First-principles data

crystal	symmetry	theory	result
Ba3AlSe4Cl	Pnma, No. 62	r2SCAN+rVV10	conduction-band density-of-states effective mass 0.86 m₀; effective density of states in the conduction band at room temperature 2e+19 cm^-3; energy separation between the two lowest conduction bands 0.11 eV; mh 1.3 m₀; effective hole mass for density of states calculations 3.2 m₀; effective density of states for holes at room temperature 1.4e+20 cm^-3
Li3Bi7S12	C2/m, No. 12	r2SCAN	Bi 6s orbital occupancy per atom 1.9; VBM-referenced center of mass of the occupied Bi 6s partial DOS -9.94 eV; Bi 6p orbital occupancy per atom 2.2; S 3p orbital occupancy per atom 4.8; VBM-referenced center of mass of the occupied S 3p partial DOS -2.14 eV
SrGa2Br6	R3, No. 146	r2SCAN+rVV10	energy above hull (E_hull) 16 meV/atom; cohesive energy 3.23 eV per atom; ρ_calc 3.89 g cm⁻³
Sc2PS	R-3m, No. 166	r2SCAN	average Bader charge of Sc 1.69 e; average Bader charge of P -1.87 e; average Bader charge of S -1.51 e